Task: estimate the r2SCAN result for K$_{2}$Na$_{6}$Ni$_{3}$Ga$_{4}$ (space group No. 164).
Answer: net spin moment 0.00 μB per atom

Task: estimate the WC result for AlB2-type VB$_{2}$.
Answer: N(E) within ~0.4 eV of E$_{F}$ 0.385 states/eV per atom

Q: What does r²SCAN+rVV10 give for Gd$_{2}$Cu$_{4}$GeSi$_{3}$ (space group No. 123)?
A: The decomposition energy (negative if stable) is 0 meV per atom and the density of states at the Fermi level is 0.25 per eV per atom.

Task: estimate the r2SCAN result for Mn$_{2}$CoNi (space group No. 221).
Answer: highest magnetic moment on any atom 3.40 μ_B, saturation magnetisation μ_0M_s 2.20 T, absolute spin polarisation at the Fermi level 83 % and energy advantage of parallel spin alignment over the best alternative arrangement 158 meV per magnetic atom

Task: estimate the Boltzmann transport at a constant relaxation time (r²SCAN's bands fitted to HSE06's, with spin-orbit coupling) result for Bi$_{2}$S$_{3}$ (space group No. 166) (temperature: 300, bands: hse06, doping: 19).
Answer: CRTA Seebeck coefficient α at n$_{h}$ = 10¹⁹ cm⁻³ and T = 300 K 284 μV/K, hole conductivity effective mass at room temperature and a carrier concentration of 10¹⁹ cm⁻³ 0.88 m0, Fermi surface complexity factor at a hole concentration of 10¹⁹ cm⁻³ and 300 K 1.0, (S²σ)_max for hole doping (CRTA, τ = 10 fs, T = 300 K) 11.4 μW/(cm K²), doping-optimized p-type power factor along the most favorable axis at room temperature for a 10 fs scattering time 16.0 μW/(cm K²) and thermoelectric power factor (PF) anisotropy ratio, best/worst axis, with hole doping optimised for the best axis (T = 300 K) 5.0

Q: What does r²SCAN+rVV10 give for RbScSnO$_{4}$ (space group No. 31)?
A: The ρ is 4.51 g/cm^3 and the atomisation energy per atom is 5.41 eV per atom.

Task: estimate the MS2 result for KAs$_{4}$O$_{6}$Br (space group No. 191).
Answer: hole eff. mass (directional harmonic avg.) 1.107 m0

Q: What does PBE give for MgCu$_{5}$Al$_{2}$ (space group No. 123)?
A: The ΔH$_{f}$ is -0.17 eV per atom.

Task: estimate the r2SCAN result for Nb$_{2}$FeB$_{2}$ (space group No. 127).
Answer: highest magnetic moment on any atom 2.34 μ_B, saturation magnetisation μ_0M_s 0.00 T, absolute spin polarisation at the Fermi level 0.0 % and energy advantage of parallel spin alignment over the best alternative arrangement -50 meV per magnetic atom

Q: What does SCAN give for wurtzite GaN (space group No. 186)?
A: The calculated E$_{g}$ is 2.43 eV.
In experiments on GaN (P63mc), the band gap is 3.4 eV (2H).

Task: estimate the PBEsol result for Sr$_{2}$YN$_{2}$ (space group No. 164).
Answer: calculated E$_{g}$ 0.00 eV

Task: estimate the HSE06 result for Cs$_{3}$AuCN$_{2}$ (space group No. 47).
Answer: calculated E$_{g}$ 2.55 eV

Q: What does VASP (PBE+U) give for Sr–O in GaN?
A: The trap energy measured from the top of the valence band is 0.5334 eV, the log₁₀ of the hole capture constant c$_{p}$ is -6.50 cm³/s, the DLTS peak temperature T$_{m}$ is 246 K and the PL energy is 2.27 eV.

Q: What does PET-OMat-S (machine-learned potential) give for BGaP$_{2}$ (space group No. 115)?
A: The ΔH$_{f}$ is -0.20 eV per atom.

Q: What does HSEsol give for ordered KTe$_{0.5}$S$_{1.5}$ (space group No. 9)?
A: The calculated direct gap E$_{g}$^dir is 3.44 eV, the ρ is 2.73 g/cm^3 and the decomposition energy (negative if stable) is 13 meV per atom.

Q: What does HSE06 give for CaMnSi (space group No. 129)?
A: The calculated direct gap E$_{g}$^dir is 0.44 eV.